formula & symmetry & case & method & remark & electron band mass [m0] \\
\hline
Ag$_{2}$CeCs$_{2}$Se$_{4}$ & C2/m & - & r2SCAN+rVV10 & - & 26.00 \\
TaOI$_{2}$ & C2/m & - & r2SCAN+rVV10 & - & 0.88 \\
Fe$_{3}$Se$_{4}$S$_{2}$ & Pm & - & DFT-r2SCAN & - & 2.20 \\
C38H20N4O2 & P-1 & - & r2SCAN+rVV10 & - & 5.50 \\
Ge5SSe3Te & R3m & - & DFT-r2SCAN & - & 0.25 \\
ZrGe2F8 & C2/m & - & r2SCAN+rVV10 & - & 2.80 \\
ZnMg$_{2}$O$_{3}$ & Immm & - & r2SCAN, without spin-orbit coupling, over all directions & - & 0.33 \\
AlCuMgTe$_{3}$ & Cm & - & WC & - & 0.14 \\
HgGeBr2 & R3m & - & r2SCAN+rVV10 & - & 0.35 \\
TiAgNaRb$_{2}$Se$_{4}$ & C222 & - & rVV10 & - & 1.28 \\
Mg$_{3}$P$_{2}$O$_{8}$ & Cmce & (001) in-plane biaxial strain of -2% & DFT-PBEsol & - & 0.44 \\
Cu$_{3}$PmS$_{3}$ & R$\bar{3}$ & - & DFT-r2SCAN & - & 0.72 \\
MnSr$_{2}$BaBr$_{8}$ & P2/m & - & r2SCAN+U+rVV10 & - & 0.45 \\
CBr3F3Ge & C2/m & on the lattice of CCl3F3Ge & HSE06+D3 & - & 1.44 \\
WMnLi$_{4}$O$_{6}$ & C2 & - & r2SCAN+U & - & 2.20 \\
O3-NaCoO2 & R-3m & - & PBEsol+U & - & 1.08 \\
C$_{6}$H$_{6}$O$_{4}$ & P2$_{1}$ & pressure: 2 GPa & r2SCAN+D3(BJ)-ATM & - & 1.99 \\
AlAuTi & F$\bar{4}$3m & - & DFT-r2SCAN & - & 0.74 \\
Sb4S4I3Cl & Cm & - & PBEsol+D3(BJ) & - & 0.36 \\
SnPtS$_{4}$ & C2/m & - & r2SCAN+rVV10 & - & 0.71 \\
AcLaK$_{2}$Te$_{4}$ & P2/m & - & r2SCAN+rVV10 & - & 0.59 \\
Ni$_{2}$CuCaBa$_{2}$F$_{14}$ & Cc & - & r2SCAN+U & - & 23.00 \\
Cd$_{2}$BeSSe$_{2}$ & Imm2 & - & DFT-r2SCAN & - & 0.16 \\
RbCs$_{2}$Ge$_{2}$Cl$_{7}$ & C2/m & - & r2SCAN+rVV10 & - & 0.47 \\
Ba$_{3}$TeS$_{2}$ & P$\bar{3}$m1 & - & r2SCAN+rVV10 & - & 0.43 \\
PdLiF$_{5}$ & C2/c & - & DFT-r2SCAN & - & 1.80 \\
Mg$_{4}$SSe$_{2}$Te & C2/m & - & DFT-r2SCAN & doubtful & 0.30 \\
MgTiO$_{4}$B & P2$_{1}$/c & - & r2SCAN+U & - & 5.50 \\
CuRbC$_{2}$ & P4$_{2}$/mmc & - & DFT-r2SCAN & - & 0.43 \\
KPuBr5 & C2/c & - & r2SCAN+rVV10 & - & 16.00 \\
TiMnCs$_{2}$Te$_{4}$ & Fddd & - & r2SCAN+rVV10 & - & 2.30 \\
ScKRb$_{2}$Br$_{6}$ & P2$_{1}$/c & - & r2SCAN+rVV10 & - & 8.80 \\